DFT results

CaY16Zn7S32 in P-43m by r2SCANh => total spin moment 0.00 μB/formula unit